Simulation summary

Sr3Ag2Cd2P4 (P-3m1) was studied in AM05, where its unit cell volume (11 atoms) equals 252.1 Å³.
B2TaNbO8 (I-4m2) was studied in DFT (PBE), where its volume of the unit cell equals 217.7 Å³ and its number of atoms in the cell equals 24.
Within r2SCAN+rVV10, chalcopyrite CuAlTe2 is found to have a cell volume (16 atoms) of 432.3 Å³.
Within HSE06 hybrid DFT, LaBN2 (P-1) is found to have a unit cell volume of 303.4 Å³, a number of formula units Z of 6 and a volume per atom of 12.64 Å³.
Within DFT (PBEsol), NaInSe2 (R-3m) is found to have a conventional cell volume (hexagonal axes) of 285.9 Å³, a number of atoms in the cell of 12 and a volume per atom of 23.83 Å³.
Within HSE06 hybrid DFT, Ga4N3P (P3m1) is found to have a volume of the unit cell (Z = 1) of 106.6 Å³.
Within SevenNet-0 (machine-learned potential), MgCo7O8 (P3m1) (remark: not the ground state) is found to have a volume of the unit cell of 195.8 Å³, a number of formula units Z of 1 and a volume per atom of 12.24 Å³.
Pb2ScNbO6 (R-3) was studied in DFT (PBEsol), where its unit cell volume (hexagonal axes, Z = 3) equals 395.1 Å³.